Computed values

BaAg3As2 (space group C2/m)
functional: r²SCAN
number of 5p electrons per barium atom in filled states: 6.0
barium 5p band centre (filled states only, Fermi level at zero): -13.75 eV
number of 4d electrons per silver atom in filled states: 9.9
silver 4d band centre (filled states only, Fermi level at zero): -4.83 eV
number of 4s electrons per arsenic atom in filled states: 1.8
arsenic 4s band centre (filled states only, Fermi level at zero): -10.94 eV

Ca3AlP3 (space group Pnma), Ca_{Al} center
functional: HSE06
remark: further charges may be stable
trap level Et − Ev (0/+1): 0.00 eV
trap depth Ec − Et (0/+1): 1.56 eV
trap level Et − Ev (−1/0): 0.10 eV
trap depth Ec − Et (−1/0): 1.45 eV

TaPd (space group P4/mmm)
functional: EAM (force field)
remark: doubtful: it relaxed to a cell whose proportions differ from the given one's by over 8%
lowest q = 0 optical phonon frequency ν_opt (minus sign if imaginary): 83.21 1/cm

Ca2Pt3Ga4Sn (space group P-4m2)
functional: r²SCAN
number of 5s electrons per tin atom in filled states: 1.2
tin 5s band centre (filled states only, Fermi level at zero): -8.08 eV
number of 5p electrons per tin atom in filled states: 2.8
tin 5p band centre (filled states only, Fermi level at zero): -4.00 eV